Simulation summary

* orthorhombic NaCa₂TiO₄ (space group Cmmm): r2SCAN conventional cell volume (16 atoms) 199.0 Å³
* B2 PdIn: PBEsol volume of the conventional unit cell 34.25 Å³, number of formula units Z 1, volume per atom 17.13 Å³
* Ge4SSe3 (space group Pmc21): LDA unit cell volume 336.3 Å³, number of formula units Z 2
* monoclinic K₂ReBr₄Cl₂ (space group C2/m): r2SCAN+rVV10 volume of the conventional unit cell 515.9 Å³, number of formula units Z 2
* rhombohedral Cs₂Rb₂HgSb₂ (space group R3̄m): PET-MAD-S 1.6 (machine-learned potential) conventional cell volume (hexagonal axes) 1104 Å³, number of formula units Z 3
* tetragonal Rh₄NiRuAl₆ (space group I4/mmm): LDA cell volume (Z = 2) 303.8 Å³, volume per atom 12.66 Å³
* tetragonal Ta₃₅AgTe₅Se₅ (space group P4): r2SCAN+rVV10 cell volume V (Z = 1) 902.5 Å³
* trigonal Mg₂BeCd₃Se₆ (space group P3m1): HSE06 cell volume V (Z = 1) 313.3 Å³
* Au8Ag3 (space group C2/m): EAM (force field) unit cell volume 369.4 Å³, number of atoms in the cell 22
* orthorhombic HfGeW₂O₁₀ (space group Pmm2): PBEsol unit-cell volume (14 atoms) 175.5 Å³
* WGe2 (space group I4/mmm): r2SCAN+D3(BJ) unit cell volume (6 atoms) 89.07 Å³
* monoclinic Li₄Ca₃AlPN₆ (space group P2/m): r2SCAN volume of the conventional unit cell (Z = 2) 344.4 Å³, volume per atom 11.48 Å³
* orthorhombic Sr₂TeSe₅ (space group Cmm2): r2SCAN cell volume V 435.0 Å³, number of atoms in the cell 16, volume per atom 27.19 Å³
* rhombohedral In₄PAs₃ (space group R3m): PET-OMAD-S (machine-learned potential) unit-cell volume (hexagonal axes, 24 atoms) 660.5 Å³
* B2 ScAl: MS2 conventional cell volume 37.66 Å³, number of atoms in the cell 2, volume per atom 18.83 Å³
* monoclinic HfZrTi₂S₄Se₄ (space group C2/m): rVV10 unit cell volume (24 atoms) 546.0 Å³